First-principles data

DFT-r2SCAN gives AlTa3N6 (Ibca) a total spin moment of 0.00 μB/formula unit.
r²SCAN+rVV10 predicts that Mn2Mg5Ga (Pbam) (remark: another spin order may be lower) has a total spin moment of 7.45 μB/formula unit.
PBE+U predicts that Bi2SbFe3O9 (C2/m) has a total spin moment of 0.00 μB/formula unit.
MS1 predicts that Pd3Ni (I4/mmm) has a total spin moment of 1.97 μB/formula unit.
DFT-HSE06 predicts that MnRhNiZn (Pmmm) (remark: another spin order may be lower) has a total spin moment of 4.92 μB/formula unit.
DFT-r2SCAN predicts that La2CoN2 (I4/mmm) has a total spin moment of 0.00 μB/formula unit.
DFT-PBE gives RbNaSeO3 (P6_3mc) a total spin moment of 0.00 μB/formula unit.
DFT (LDA) predicts that LaSmN2 (P4/mmm) (remark: another spin order may be lower) has a total spin moment of 5.03 μB/formula unit.
BEEF-vdW predicts that SmPdZn (P-62m) (remark: other calculations of this phase find no net moment) has a total spin moment of 6.04 μB/formula unit.
DFT-r2SCAN predicts that Mg2Ni21B6 (Fm-3m) has a total spin moment of 0.00 μB/formula unit.
DFT-r2SCAN predicts that KCoIO6 (P312) has a total spin moment of 0.00 μB/formula unit.
DFT-HSE06 gives Mg9Ni6Ga4O21 (Cm) a total spin moment of 0.00 μB/formula unit.
DFT-HSE06 predicts that Ba6Lu2W3O18 (R-3m) has a total spin moment of 0.00 μB/formula unit.
DFT-PBE predicts that MnPd3SiGe (Pnma) (remark: another spin order may be lower) has a total spin moment of 3.49 μB/formula unit.
DFT-r2SCAN predicts that Hf2Zr8Ti (C2/m) has a total spin moment of 0.00 μB/formula unit.
DFT-r2SCAN predicts that ZnAl (P63/mmc) has a total spin moment of 0.00 μB/formula unit.